Calculated properties

At the PET-OMat-S (machine-learned potential) level, TaTiC₂ (P-6m2) shows a unit cell volume of 50.88 Å³ and a number of formula units Z of 1.

At the GGA-PBE level, rutile MnF2 (P42/mnm) shows a volume of the conventional unit cell (6 atoms) of 80.94 Å³.

At the GGA-PBEsol level, HfSiZr₂O₈ (I-42m) shows a unit cell volume of 253.1 Å³ and a number of atoms in the cell of 24.

At the rVV10 level, IBrCl2 (Cm) shows a unit cell volume of 269.5 Å³, a number of atoms in the cell of 8 and a volume per atom of 33.68 Å³.

According to r²SCAN, ReMnGe₂ (P2₁) has a volume of the unit cell of 234.7 Å³ and a number of atoms in the cell of 16.

At the rev-vdW-DF2 level, Ta₂SnTe₃S₃ (Cm) shows a volume of the unit cell (18 atoms) of 446.1 Å³ and a volume per atom of 24.79 Å³.

At the BLYP level, CaC₂ (I4/mmm) shows a volume of the conventional unit cell (Z = 2) of 100.6 Å³.

According to PET-OMat-S (machine-learned potential), Ti₆PdAs₂ (P-62m) has a unit cell volume of 147.9 Å³ and a number of formula units Z of 1.

At the PET-MAD-S 1.6 (machine-learned potential) level, PdAuAl₂ (Fm-3m) shows a cell volume V (16 atoms) of 240.7 Å³ and a volume per atom of 15.04 Å³.

According to GGA-PBEsol, TaMo3 (P4/mmm) has a volume of the conventional unit cell (4 atoms) of 63.35 Å³ and a volume per atom of 15.84 Å³.

At the HSE06+D3(BJ) level, C6H9TlF3NO (P21/c) shows a unit-cell volume of 844.6 Å³ and a number of formula units Z of 4.

According to HSE, TaGaP (P4/nmm) has a unit cell volume of 94.59 Å³ and a number of formula units Z of 2.